Simulation summary

Ta2Sn2S7Se (P3m1), +1.5% strain along [11-20], no Poisson relaxation by r2SCAN+D3(BJ) => lowest zone-center optical phonon frequency (negative if imaginary) 16.95 cm⁻¹
Al2MoO6(110) (P42/mnm), top layer O (out of 3 O), then 2 O (out of 3 O) and Al4Mo2O6, from the bulk band edges by HSE06 => conduction band minimum below the vacuum level 6.26 eV
Ta2Ni3Ga (P63/mmc) by r2SCAN => Im ε_inter at ħω = 0.5 eV 62, Im ε_inter at ħω = 0.75 eV 59, Im ε_inter at ħω = 1 eV 50, Im ε_inter at ħω = 1.25 eV 43, Im ε_inter at ħω = 1.5 eV 32, Im ε_inter at ħω = 2 eV 24
K2SbCl3F2 (P212121), Mössbauer signal from 121Sb nuclei by r2SCAN => Sb isomer shift δ (vs. InSb) -7.19 mm/s, Sb quadrupole interaction eQV_zz 9.89 mm/s, electric field gradient (EFG) Vzz at antimony nuclei -22.6 ×10²¹ V/m², Sb quadrupolar asymmetry parameter ηQ 0.17
CoSb2-type RhP2, Ge-on-P substitution, 4e site, x = 0.34, y = 0.62, z = 0.13, in the growth limit that most favours the defect by r2SCAN with HSE06 band edges => ΔEf(q = 0) with the Fermi energy at the VBM 0.84 eV, ΔEf(q = -1) with the Fermi energy at the VBM 0.85 eV
TiGeO4 (Cmmm), fixed SnGeO4 cell by PBEsol0 => calculated bandgap energy 3.06 eV
FeTaO4 (I-4m2), biaxially strained by -2.4% in the (001) plane by r2SCAN+rVV10 => mean atomic volume 12.1 A^3/atom
YNbO4 (P2/c), for T = 300 K by r2SCAN => κL along a 7.1 W m-1 K-1, LTC along the b-axis 5.5 W m-1 K-1, c-axis phonon thermal conductivity kph 7.3 W m-1 K-1
Mg2Mo3O8 (P63mc), Sn-on-Mo substitution, 1-in-6 replacement by DD-r2SCANH (remark: doubtful: a label or description may not fit the structure that was computed) => calculated largest energy gap near the Fermi level 1.274 eV, calculated energy gap between occupied and unoccupied states 1.274 eV
Ti5Ni7 (P-3m1) by r2SCAN => DOS at EF 0.80 per eV per atom
Ti2RhGa (P4/mmm) by r2SCAN => electric field gradient (EFG) Vzz at titanium nuclei -2.00 ×10²¹ V/m², Ti quadrupolar asymmetry parameter ηQ 0.56, size of the Ti NMR quadrupolar coupling CQ 11.9 MHz, Ti NQR frequency ν_NQR (highest line) 2.48 MHz, electric field gradient (EFG) Vzz at rhodium nuclei 0.36 ×10²¹ V/m², Rh quadrupolar asymmetry parameter ηQ 0.00
CeNiSi2 (Cmcm) by r2SCAN => D_calc 6.23 g/cc; vs observed: density = 6.12 g/cm³ (CeNiSi2 type, X-ray density, X-ray diffraction)